derived from AMSET without the carriers' screening of phonons (r²SCAN's bands fitted to HSE06's, with spin-orbit coupling), and from the phonons' Boltzmann equation (r²SCAN) predicts that Cu₂Ga₂Se₃S (C2) has a peak figure of merit with holes at 600 K for the lattice scaled from 300 K of 0.306. derived from AMSET without the carriers' screening of phonons (r²SCAN's bands fitted to HSE06's, with spin-orbit coupling), and from the phonons' Boltzmann equation (r²SCAN) predicts that YNbNi2Sn2 (R3m) has a peak figure of merit with holes at 600 K for the lattice scaled from 300 K of 0.509. derived from AMSET without the carriers' screening of phonons (r²SCAN's bands fitted to HSE06's, with spin-orbit coupling), and from the phonons' Boltzmann equation (r²SCAN+rVV10) gives zinc cyanamide (I4̄2d) a peak figure of merit with holes at 600 K for the lattice scaled from 300 K of 0.143.